DFT results

1. tetragonal ZrCuSiAs (space group #129): DFT (r2SCAN) unit-cell volume 129.1 Å³, number of formula units Z 2